First-principles data

tetragonal YGe2TaO8 (I-4m2, tetragonal) | MACE-MPA-0 (machine-learned potential) | unit-cell volume 295.1 Å³ | number of formula units Z 2
1T-PtS2 | DFT-LDA (remark: doubtful: it relaxed to a cell whose proportions differ from the given one's by over 8%) | conventional cell volume 50.18 Å³ | number of atoms in the cell 3
rhombohedral Ni3Mn3As4O16 (R32, rhombohedral) | r²SCAN+U | unit cell volume (hexagonal axes) 1744 Å³ | number of formula units Z 6 | volume per atom 11.18 Å³
orthorhombic ZrGe2 (Cmcm, orthorhombic) | SOGGA | conventional cell volume 210.5 Å³ | number of atoms in the cell 12